Calculated properties

Within r2SCAN+rVV10, Co2Se3S [C2/m] is found to have an E_hull of 76 meV per atom, a cohesive energy of 3.85 eV atom⁻¹, a N(EF) of 0.57 per eV per atom, a band value of the electronic specific heat coefficient of 8.10 mJ/(mol K²) and a theoretical density of 6.27 g/cm³. Within r²SCAN, NaInGe2O6 pyroxene is found to have an isochoric heat capacity CV at T = 50 K of 32 J/(mol K), an isochoric heat capacity CV at T = 100 K of 85 J/(mol K), an isochoric heat capacity CV at T = 200 K of 152 J/(mol K), an isochoric heat capacity CV at T = 298 K of 187 J/(mol K), an isochoric heat capacity CV at T = 600 K of 228 J/(mol K) and an isochoric heat capacity CV at T = 1000 K of 241 J/(mol K). Hf2AgZn2 [P4/mbm] was studied in r²SCAN, where its E_hull equals 47 meV per atom, its cohesive energy equals 3.88 eV atom⁻¹, its N(EF) equals 0.52 per eV per atom, its band value of the electronic specific heat coefficient equals 6.15 mJ/(mol K²), its theoretical density equals 11.15 g/cm³ and its energy of formation including the spin-orbit interaction equals -0.169 eV atom⁻¹. Within r²SCAN, Sc6C2Sb3 [I4/mmm] is found to have an E_hull of 34 meV per atom, a cohesive energy of 5.19 eV atom⁻¹, a N(EF) of 0.36 per eV per atom, a band value of the electronic specific heat coefficient of 9.2 mJ/(mol K²), a theoretical density of 4.75 g/cm³ and an energy of formation including the spin-orbit interaction of -0.918 eV atom⁻¹. V2ReS6 [Cm] (uniaxial [010] strain of +1.5%) was studied in PBEsol+DMFT, where its γel equals 10.071 mJ/(mol K²). CaYAuTe3 [P21/m] was studied in r2SCAN+rVV10, where its lattice vibrational entropy at 50 K equals 60.0 J/(mol K), its lattice vibrational entropy at 100 K equals 129.6 J/(mol K), its lattice vibrational entropy at 200 K equals 222.0 J/(mol K), its lattice vibrational entropy at 298 K equals 279.6 J/(mol K), its lattice vibrational entropy at 600 K equals 382.8 J/(mol K) and its lattice vibrational entropy at 1000 K equals 459.0 J/(mol K). CaLaCo4Ge4 [P4/mmm] was studied in PBEsol+DMFT, where its γel equals 20.37 mJ/(mol K²). Sc3Hf4Zr [Pmm2] was studied in r²SCAN, where its E_hull equals 55 meV per atom, its cohesive energy equals 5.36 eV atom⁻¹, its N(EF) equals 0.86 per eV per atom, its band value of the electronic specific heat coefficient equals 16.16 mJ/(mol K²), its theoretical density equals 8.56 g/cm³ and its energy of formation including the spin-orbit interaction equals 0.042 eV atom⁻¹.